| crystal | space group | functional | result | experiment |
|---|---|---|---|---|
| cubic Mg10Ir19B16 | I-43m | r2SCAN | E_hull 0.0 meV per atom; cohesive energy per atom 6.11 eV per atom; DOS at EF 0.26 per eV per atom; unrenormalized Sommerfeld coefficient γ0 27.4 mJ/(mol K²); volumetric mass density 11.45 g cm⁻³; energy of formation including the spin-orbit interaction -0.501 eV per atom | Sommerfeld coefficient 52.2 mJ/(mol K²) |
| orthorhombic SrCaAl2 | Amm2 | r2SCAN | E_hull 54 meV per atom; cohesive energy per atom 2.99 eV per atom; DOS at EF 0.64 per eV per atom; unrenormalized Sommerfeld coefficient γ0 6.04 mJ/(mol K²); volumetric mass density 2.40 g cm⁻³ | - |
| tetragonal Ca2Pd3Al4Si | P-4m2 | r2SCAN | E_hull 112 meV per atom; cohesive energy per atom 4.23 eV per atom; DOS at EF 0.42 per eV per atom; unrenormalized Sommerfeld coefficient γ0 9.9 mJ/(mol K²); volumetric mass density 4.74 g cm⁻³ | - |
| orthorhombic SrMgAg2Ga | Imm2 | r2SCAN | E_hull 82 meV per atom; cohesive energy per atom 2.69 eV per atom; DOS at EF 0.53 per eV per atom; unrenormalized Sommerfeld coefficient γ0 6.20 mJ/(mol K²); volumetric mass density 5.70 g cm⁻³ | - |
| tetragonal MnFeZn | I4mm | r2SCAN | E_hull 79 meV per atom; cohesive energy per atom 3.12 eV per atom; DOS at EF 0.42 per eV per atom; unrenormalized Sommerfeld coefficient γ0 3.00 mJ/(mol K²); volumetric mass density 7.32 g cm⁻³ | - |
| monoclinic Lu2CoGe2 | C2/m | r2SCAN | E_hull 12 meV per atom; cohesive energy per atom 4.96 eV per atom; DOS at EF 0.47 per eV per atom; unrenormalized Sommerfeld coefficient γ0 5.60 mJ/(mol K²); volumetric mass density 10.03 g cm⁻³ | - |
| tetragonal HfCuSiP | P4/nmm | r2SCAN | E_hull 35 meV per atom; cohesive energy per atom 5.29 eV per atom; DOS at EF 0.14 per eV per atom; unrenormalized Sommerfeld coefficient γ0 1.36 mJ/(mol K²); volumetric mass density 8.39 g cm⁻³; energy of formation including the spin-orbit interaction -0.706 eV per atom | - |
| monoclinic Ga2SnBi | P2_1/m | r2SCAN+rVV10 | E_hull 123 meV per atom; cohesive energy per atom 2.90 eV per atom; DOS at EF 0.43 per eV per atom; unrenormalized Sommerfeld coefficient γ0 4.00 mJ/(mol K²); volumetric mass density 7.79 g cm⁻³; energy of formation including the spin-orbit interaction 0.126 eV per atom | - |
| rhombohedral W6Mn7 | R-3m | r2SCAN | E_hull 101 meV per atom; cohesive energy per atom 5.31 eV per atom; DOS at EF 0.70 per eV per atom; unrenormalized Sommerfeld coefficient γ0 21.4 mJ/(mol K²); volumetric mass density 13.84 g cm⁻³; energy of formation including the spin-orbit interaction 0.106 eV per atom | - |
| CaCu4P2 | P42/mnm | r2SCAN | E_hull 0.0 meV per atom; cohesive energy per atom 4.00 eV per atom; DOS at EF 0.17 per eV per atom; unrenormalized Sommerfeld coefficient γ0 2.80 mJ/(mol K²); volumetric mass density 5.96 g cm⁻³ | - |
| orthorhombic YSc5Ni6 | Cmmm | r2SCAN | E_hull 25 meV per atom; cohesive energy per atom 4.77 eV per atom; DOS at EF 0.65 per eV per atom; unrenormalized Sommerfeld coefficient γ0 18.5 mJ/(mol K²); volumetric mass density 5.70 g cm⁻³ | - |
| rhombohedral Ca2LaIr9 | R-3m | r2SCAN | E_hull 43 meV per atom; cohesive energy per atom 6.44 eV per atom; DOS at EF 0.94 per eV per atom; unrenormalized Sommerfeld coefficient γ0 26.5 mJ/(mol K²); volumetric mass density 15.11 g cm⁻³; energy of formation including the spin-orbit interaction -0.442 eV per atom | - |